Calculated properties

Compound	Space group	Case	Method	Remark	Result
orthorhombic KAuS5	Ibam, #72	N_S, on the 8j site with fractional coordinates 0.07, 0.16, 0	r2SCAN with HSE06 band edges	-	transition level above valence band (+1/0) 0.97 eV; transition level below conduction band (+1/0) 1.65 eV; transition level above valence band (0/-1) 1.58 eV; transition level below conduction band (0/-1) 1.04 eV
4H-SiC	P63mc	Mg on Si's site next to O on C's site	r2SCAN	-	transition level above valence band (+1/0) 0.05 eV; transition level above valence band (0/-1) 2.56 eV
monoclinic RbTmP4O12	P21/c, #14	Ba_Rb	HSE06	4f levels left out	transition level above valence band (+1/-1) 5.76 eV; transition level below conduction band (+1/-1) 1.82 eV
rhombohedral Tm6UO12	R-3, #148	Tm_i	HSE06	4f levels left out	transition level above valence band (+3/+2) 1.97 eV; transition level below conduction band (+3/+2) 1.75 eV
CaAl2O(BO3)2	R-3c	Eu on Ca's site	HSE06	-	transition level above valence band (+1/0) 2.80 eV; transition level below conduction band (+1/0) 3.78 eV
Cu2WO4	P-1	interstitial O	r2SCAN with HSE06 band edges	further charges may be stable	transition level above valence band (-1/-2) 1.50 eV; transition level below conduction band (-1/-2) 0.84 eV
orthorhombic SrSnS3	Pnma, #62	La_Sr	HSE06	-	transition level above valence band (+1/0) 1.58 eV; transition level below conduction band (+1/0) 0.03 eV
tetragonal TbSF	P4/nmm, #129	Tb_i	r2SCAN with HSE06 band edges	further charges may be stable; 4f levels left out	transition level above valence band (+3/+2) 1.96 eV; transition level below conduction band (+3/+2) 0.21 eV; transition level above valence band (+2/+1) 2.08 eV; transition level below conduction band (+2/+1) 0.09 eV; transition level above valence band (+1/0) 2.15 eV; transition level below conduction band (+1/0) 0.02 eV
orthorhombic Ba4SeS3	Cmmm, #65	S_Se	DD-RSH-CAM	-	transition level above valence band (+2/0) 0.41 eV; transition level below conduction band (+2/0) 3.30 eV
cubic barium fluoride	-	Cl_F	HSE06	-	transition level above valence band (+2/0) 1.74 eV; transition level below conduction band (+2/0) 7.03 eV; transition level above valence band (0/-1) 8.69 eV; transition level below conduction band (0/-1) 0.08 eV
rhombohedral indium gallium zinc oxide (ZnInGaO4)	R3m, #160	Se_O, 3a (0, 0, 0.36)	r2SCAN with HSE06 band edges	further charges may be stable	transition level above valence band (+4/+2) 0.91 eV; transition level below conduction band (+4/+2) 2.10 eV; transition level above valence band (+2/+1) 0.94 eV; transition level below conduction band (+2/+1) 2.06 eV; transition level above valence band (+1/0) 1.22 eV; transition level below conduction band (+1/0) 1.79 eV
YMgAlSe4	Imma	F on Se's site, site 8h at 0 0.01 0.75	HSE06	-	transition level above valence band (+1/0) 1.37 eV; transition level below conduction band (+1/0) 0.02 eV
BaTb2S4	Pnma	Mg on Tb's site, site 4c at 0.07 0.25 0.39	r2SCAN+rVV10 with HSE06 band edges	further charges may be stable; 4f levels left out	transition level above valence band (+1/-1) 0.47 eV; transition level below conduction band (+1/-1) 2.11 eV
luzonite-type InGa3P4	-	Va_In	r2SCAN with HSE06 band edges	further charges may be stable	transition level above valence band (+3/+1) 0.57 eV; transition level below conduction band (+3/+1) 1.47 eV; transition level above valence band (+1/-1) 0.85 eV; transition level below conduction band (+1/-1) 1.19 eV; transition level above valence band (-1/-2) 0.89 eV; transition level below conduction band (-1/-2) 1.16 eV
orthorhombic Ra2In2O5	Ima2, #46	Mg_In, crystallographic site 4b, atomic coordinates (0.25, 0.56, 0.02)	r2SCAN with HSE06 band edges	further charges may be stable	transition level above valence band (0/-1) 0.74 eV; transition level below conduction band (0/-1) 1.15 eV
bixbyite indium oxide	-	Mg_In-Mg_In	PBE0	the host may rearrange around Mg_In–Mg_In(+1)	transition level above valence band (+1/0) 0.84 eV